First-principles data

At the r²SCAN with HSE06 band edges level, a Ba vacancy (VBa) in Ba2BN2F (Pnma) (4c site (0.18, 0.25, 0.51), most favorable growth conditions for this defect) shows an E_f(q = +1, EF = E_VBM) of 5.15 eV, an E_f(q = -1, EF = E_VBM) of 5.58 eV and an E_f(q = -2, EF = E_VBM) of 6.71 eV.
According to r²SCAN with spin–orbit coupling, Ba7GeB6O18 (R-3) has a valence-band spin splitting of 0.00 meV, a k-linear spin-splitting coefficient of the valence band of 0.00 eV Å, a spin-orbit-induced spin splitting in the conduction band of 0.00 meV and a spin-splitting parameter α of the conduction band of 0.00 eV Å.
At the r²SCAN level, ordered SrSn0.5Ge0.5 (P21/m) shows a Ge 4p orbital occupancy per atom of 3.6 and an occupied Ge 4p band center relative to the Fermi level of -2.23 eV.
According to r²SCAN with HSE06 band edges, C on N's site in Ca4MgSi2N6 (Fddd) (site 16f at 0.12 0.49 0.12) (remark: further charges may be stable) has an acceptor ionization energy (0/-1) of 1.30 eV and a charge-state transition level (0/-1) under the CBM of 2.35 eV.
At the r²SCAN with HSE06 band edges level, Mn on Sn's site in Be2SnGeP4 (I-4) shows a zero-phonon line for electron capture in charge state 0 of 1.07 eV.
According to optB86b-vdW, an As-for-In substitution (AsIn) in CuAu-ordered copper indium disulfide (P-4m2) (site fraction 1/8) (remark: doubtful: it includes the strain energy of another functional's geometry) has a substitution energy of 1.95 eV.
At the r²SCAN+U level, MnRaO2Br (Cmcm) shows a magnitude of the Mn spin magnetic moment with spin-orbit coupling of 3.23 μB.
According to r²SCAN+rVV10 with HSE06 band edges, a C-for-Sb substitution (CSb) in ordered Ca3SbAs0.5P0.5 (P21/c) (at the chemical potential limit most favorable to the defect) (remark: further charges may be stable) has a defect formation energy at mid-gap of 4.07 eV.
According to r²SCAN with HSE06 band edges, a Cr-for-Ga substitution (CrGa) in cubic gallium(III) arsenide has a luminescence band width at 300 K for capture of a hole by the defect with charge -1 of 0.19 eV.
According to r²SCAN, hcp aluminium has an electronic density of states at the Fermi level N(EF) of 0.39 per eV per atom.
At the r²SCAN+D3(BJ) level, Zr3S3Se2Te (Cm) shows a shortest Se–neighbor distance in the first coordination shell of 2.662 Å and a longest Se–neighbour distance in the first coordination sphere of 2.718 Å.
According to r²SCAN, Ga2Pd4Mg3 (P-3m1) has a plasma energy of 6.43 eV, a Fermi-surface rms average of vF of 8.25 ×10⁵ m/s, a ρ0λ product of 10.2 ×10⁻¹⁶ Ω m², an ωp,min of 5.34 eV, an ωp,max of 6.91 eV and a figure of merit ρλ along the optimal transport axis of 9.04 ×10⁻¹⁶ Ω m².
According to r²SCAN, Y2NbIr3 (P63/mmc) has a N(EF) with SOC of 0.69 per eV per atom and a cohesion energy calculated with SO coupling of 6.48 eV per atom.
At the HSE level, ZnSrRbF6 (Imma) shows a theoretical direct band gap of 1.98 eV.
At the r²SCAN level, amorphous SiO2/HfO2 with a mixed-oxide dipole layer (50% Al, 50% Te) (remark: a learned potential made the glass) shows a Vt shift of -0.415 V, a thickness increase of 2.82 Å and a relative energy per cation (crystalline oxide = 0) of 0.021 eV.
At the HSE level, Cr4N (Cmmm) (at p = 2.5 GPa) shows a lowest zone-centre optic mode frequency (negative when imaginary) of -189.7 cm-1.
According to HSE, the N–vacancy complex (NO–VAl) in theta-aluminium oxide (remark: N_O–v_Al(-3) may not be converged; N_O–v_Al can rearrange into a lower defect) has a charge-state transition level (-2/-3) referenced to the VBM of 3.47 eV and a charge-state transition level (-2/-3) under the CBM of 3.10 eV.
According to r²SCAN+rVV10, the cubic ThN(110)/tetragonal AgAlSe2(101) interface (remark: this method failed a lab check: work of separation) has an ideal work of separation (W_sep) of 1.54 J/m².
According to r²SCAN, Al4ZnPd3Sr2 (P-4m2) (remark: metallic, and in good metals electrons carry most of the heat) has a B/G of 3.87, a longitudinal sound velocity of 4.42 km/s, a vt of 1.94 km/s, a mean sound velocity vm of 2.19 km/s, a Debye temperature of 239 K and a minimum lattice contribution to the thermal conductivity of 0.62 W/(m K).
According to r²SCAN+U, ReW2CrSrNa3O12 (P1) has a largest atomic magnetic moment of 2.34 μB, a saturation magnetization of 0.00 T and an energy by which FM order is favored over the best competing order of -110 meV per magnetic atom.
At the r²SCAN+U level, Zn2Ni11O13 (Immm) shows a hull distance of 18 meV per atom and a ρ of 6.81 g cm⁻³.
At the r²SCAN level, Al2AuSc2 (P4/mbm) shows a wavelength of the reflectance dip of 610 nm and a R_min at the reflectivity dip of 46 %.
According to r²SCAN, Ra2PdO4 (I4/mmm) has an optical reflectivity R at 450 nm of 13 %, an optical reflectivity R at 550 nm of 34 %, an optical reflectivity R at 633 nm of 39 % and an optical reflectivity R at 650 nm of 38 %.
According to HSE06 with spin–orbit coupling, electrons in Ag2PdSnF8 (P-1) has a maximum power factor divided by relaxation time at 300 K of 12 ×10¹⁰ W/(m K² s), a maximum power factor divided by relaxation time at 600 K of 16 ×10¹⁰ W/(m K² s) and a maximum power factor divided by relaxation time at 900 K of 15 ×10¹⁰ W/(m K² s).
At the r²SCAN+rVV10 level, C8H12F6N4O6S2Zn (P-1) shows an average atomic basin volume of fluorine from Bader analysis of 15.0 Å^3.
According to r²SCAN+rVV10, beta-gallium monosulfide (temperature: 300 K) has a median velocity of phonons carrying heat along the worst-conducting direction of 1.2 km/s and a median lifetime of heat-carrying phonons along the direction of lowest thermal conductivity of 67 ps.
According to DFT-LDA, Cu2Ge (Fm-3m) has a lowest zone-centre optic mode frequency (negative when imaginary) of 152.9 cm-1.
At the HSE level, the Zr–H complex (Zr_Y–H_i) in cubic yttrium(III) oxide shows a pair binding energy for Fermi level at the host's own trapped hole's level (positive if bound) of -0.26 eV, a pair binding energy for Fermi level in the middle of the gap (positive if bound) of -0.26 eV, a pair binding energy for Fermi level at the conduction band minimum (positive if bound) of -0.05 eV and a pair binding energy for neutral defects (positive if bound) of 3.62 eV.
At the r²SCAN level, V2TaSb (Ama2) (remark: metallic, and in good metals electrons carry most of the heat) shows a B/G of 2.03, a longitudinal sound velocity of 5.30 km/s, a vt of 2.89 km/s, a mean sound velocity vm of 3.22 km/s, a Debye temperature of 381 K and a minimum lattice contribution to the thermal conductivity of 0.97 W/(m K).
According to r²SCAN, CaAu4Zn2Al (R-3m) has a wavelength of the reflectance dip of 530 nm and a R_min at the reflectivity dip of 65 %.
According to r²SCAN+rVV10 shifted to the HSE06 gap, C11H12ClNO3 (P-1) has an energy at which direct absorption first reaches 1 per micrometre of 3.61 eV, a theoretical absorption edge offset above Eg of 0.07 eV, an energy at which direct absorption first reaches 10 per micrometre of 3.62 eV, a direct-transition absorption coefficient α(589 nm) of 0.00 per μm and an ideal solar cell efficiency for a 0.5 μm thick absorber with direct absorption only of 0.8 %.
At the r²SCAN level, Ca3Si2O7 (P21/c) shows a B/G of 1.93, a longitudinal sound velocity of 7.26 km/s, a vt of 4.02 km/s, a mean sound velocity vm of 4.47 km/s, a Debye temperature of 561 K and a minimum lattice contribution to the thermal conductivity of 1.5 W/(m K).